When In vacancy in cubic ZnIn2S4 (Fd-3m) is calculated with r2SCAN with HSE06 band edges (remark: further charges may be stable), the unpaired-spin count for q = +3 is 0.00, the unpaired-spin count for q = +2 is 1, the unpaired-spin count for q = +1 is 0.00, the unpaired-spin count for q = -1 is 0.00 and the unpaired-spin count for q = -3 is 0.00.

We ran r2SCAN+rVV10 with HSE06 band edges on Na_K in K₆Na₃GaSb₄ (potassium sodium gallium antimonide) (P6₃/mmc) (remark: further charges may be stable) and found that its unpaired-spin count for q = +1 is 1 and its unpaired-spin count for q = 0 is 0.00.

We ran r2SCAN with HSE06 band edges on Ag on Zn's site in AgZnPO4 (P21/c) (remark: further charges may be stable) and found that its unpaired-spin count for q = 0 is 1 and its unpaired-spin count for q = -1 is 0.00.

We ran r2SCAN with HSE06 band edges on C_O in palladium(II) sulfate (C2/c) (8f site, fractional coordinates 0.17, 0.06, 0.79) (remark: further charges may be stable) and found that its unpaired-spin count for q = +2 is 0.00, its unpaired-spin count for q = +1 is 1 and its unpaired-spin count for q = 0 is 0.00.

We ran r2SCAN with HSE06 band edges on W_Sb in Bi₃SbO₇ (P1̄) (Wyckoff position 1a (0, 0, 0)) and found that its unpaired-spin count for q = +1 is 0.00, its unpaired-spin count for q = 0 is 1 and its unpaired-spin count for q = -1 is 0.00.

When Y_Ba in tetragonal double perovskite barium yttrium tantalate is calculated with r2SCAN with HSE06 band edges (remark: further charges may be stable), the unpaired-spin count for q = +1 is 0.00 and the unpaired-spin count for q = 0 is 1.

When Sr_Cs in cesium hexachlorogermanate (Fm3̄m) is calculated with r2SCAN+rVV10 with HSE06 band edges (remark: further charges may be stable), the unpaired-spin count for q = +1 is 0.00 and the unpaired-spin count for q = 0 is 1.

We ran r2SCAN with HSE06 band edges on La_Sr in Sr₂ScGaS₅ (strontium scandium gallium sulfide) (Cmc2₁) (Wyckoff position 4a (0, 0.13, 0.36)) (remark: further charges may be stable) and found that its unpaired-spin count for q = +1 is 0.00 and its unpaired-spin count for q = 0 is 1.